Task: estimate the PBE result for AuCuSn2 in P3m1.
Answer: unit-cell volume 257.4 Å³ and number of atoms in the cell 12

Task: estimate the PBE+D3(BJ) result for Mg2ZnCl6 in C2/m.
Answer: cell volume (18 atoms) 392.0 Å³ and volume per atom 21.78 Å³

Q: What does r2SCAN+rVV10 give for YBrF in P4/nmm?
A: The cell volume (Z = 2) is 119.7 Å³.

Task: estimate the r2SCAN result for Ca5ZnO6 in P4/mmm.
Answer: unit cell volume (12 atoms) 157.8 Å³

Q: What does r2SCAN+rVV10 give for FePd2Ag in P4/mmm (remark: doubtful: it relaxed to a cell whose proportions differ from the given one's by over 8%)?
A: The volume of the conventional unit cell is 59.53 Å³ and the number of formula units Z is 1.

Q: What does PBEsol give for FeCo3Ni3 in I4mm?
A: The conventional cell volume is 146.8 Å³ and the number of atoms in the cell is 14.

Q: What does LDA give for MgCdSn2As4 in I-4?
A: The volume of the conventional unit cell is 431.3 Å³ and the number of formula units Z is 2.

Q: What does SevenNet-l3i5 (machine-learned potential) give for Y4CPb2 in I4/mmm?
A: The unit cell volume (Z = 2) is 373.6 Å³.

Q: What does r2SCAN give for AgTe in Pnma?
A: The unit cell volume (32 atoms) is 857.6 Å³ and the volume per atom is 26.80 Å³.

Task: estimate the r2SCAN result for ZrTiIr in Imma.
Answer: cell volume V 210.0 Å³ and number of atoms in the cell 12

Q: What does r2SCAN give for V2CuSn in P4/nmm?
A: The cell volume (24 atoms) is 375.4 Å³.

Task: estimate the r2SCAN result for Sn6TeSe in Pmm2.
Answer: volume of the unit cell 458.6 Å³, number of formula units Z 2 and volume per atom 28.66 Å³